| compound | symmetry | theory | result |
|---|---|---|---|
| B2SO6 | I-42d | r2SCAN+rVV10 | volume of the unit cell 346.3 Å³; number of formula units Z 4; volume per atom 9.620 Å³ |
| Al4B2P5N | P1 | DFT (PBE) | unit cell volume (12 atoms) 187.6 Å³ |